First-principles data

InGa2BN4 (R3m, #160) | DFT-HSE06 | calculated direct band gap 2.099 eV
In2AlAs3 (C2, #5), (1 0 0) surface, t_film = 6.3 Å | SOGGA | calculated direct band gap 0.351 eV
CH4 (I-43m, #217), P = 1.5 GPa | r²SCANh | calculated direct band gap 9.574 eV
BaSrCaMoO6 (F-43m, #216) | DFT-PBEsol | calculated direct band gap 2.159 eV
ordered Ga0.5Al0.5As (P2_1/m, #11) | DFT-HSE06 | calculated direct band gap 0.926 eV
ZnHg2S2Se (Cmc2_1, #36) | TPSSh | calculated direct band gap 0.887 eV
Ag3AlGa2O6 (C2/m, #12) | evGW0@PBEsol | calculated direct band gap 2.424 eV
K4Cd4As2BiSb (I4mm), -3.6% biaxial strain in the (110) plane, other dimensions held | DFT-r2SCAN | calculated direct band gap 0.335 eV
TeS2 (C2), +6.75% shear strain between [001] and [010] | optB88-vdW | calculated direct band gap 1.811 eV
Cd2HgZnSe3S (Pmm2, #25), -2.4% isotropic strain within the (001) plane | M06-SX | calculated direct band gap 1.252 eV
InTaO4 (Cmcm, #63), -2.4% isotropic strain within the (001) plane | M06-SX | calculated direct band gap 5.490 eV
Cs3NbO8 (I-42m, #121), keeping the Rb3NbO8 lattice | GW (G0W0 from HSE06) | calculated direct band gap 6.281 eV
ordered Cs0.5Na2.5Bi (P3m1, #156), (11-20) surface, t_film = 5.4 Å | DFT-PBEsol (remark: doubtful: the gap is so narrow that the bands may be crossed or inverted) | calculated direct band gap 0.131 eV
CdMg5S4Te2 (P3m1, #156) | r²SCANh | calculated direct band gap 2.133 eV
K2Ti2O5 (C2/m, #12), (0 1 0) surface, t_film = 7.5 Å | r²SCAN+D3(BJ)-ATM | calculated direct band gap 4.111 eV
Pb4Cd2TeSSe4 (C2, #5), +1.6% isotropic strain within the (100) plane | EV93 | calculated direct band gap 1.044 eV